According to PBE+D3, C14 TiCr2 has a K_0 of 211 GPa. In the lab, it shows a bulk modulus of 159 GPa (C14). According to DFT (r2SCAN), BaSr3Ca8 (Cm, monoclinic) has a K_0 of 15 GPa. At the SevenNet-l3i5 (machine-learned potential) level, LaAuO3 (Ama2, orthorhombic) shows a K_0 of 96 GPa. According to DFT (r2SCAN), Ho11In6Si4 (I4/mmm, tetragonal) has a K_0 of 73 GPa. According to DFT (r2SCAN), La3BiO6 (I213) has a K_0 of 101 GPa. According to MACE-MPA-0 (machine-learned potential), Ba2SnSiS6 (C2, monoclinic) has a K_0 of 27 GPa. At the MACE-MPA-0 (machine-learned potential) level, NbW3 (Immm) shows a K_0 of 329 GPa. At the r2SCAN+U level, LiVO2 (I41/amd) shows a K_0 of 156 GPa.